Fe4O3F5 (Cmcm, no. 63)
functional: r2SCAN+U shifted to the HSE06 gap
static refractive index n(0): 2.01
high-frequency dielectric constant: 4.03
refractive index at a wavelength of 589 nm: 2.00
Δn (long-wavelength limit): 0.412
double refraction for 589 nm light: 0.462
direct absorption onset at α = 1 μm⁻¹: 1.61 eV

Al2Te5 (Cmc21, no. 36)
functional: r2SCAN+rVV10 shifted to the HSE06 gap
static refractive index n(0): 3.39
high-frequency dielectric constant: 11.5
refractive index at a wavelength of 589 nm: 3.96
Δn (long-wavelength limit): 0.945
double refraction for 589 nm light: 1.842
direct absorption onset at α = 1 μm⁻¹: 1.77 eV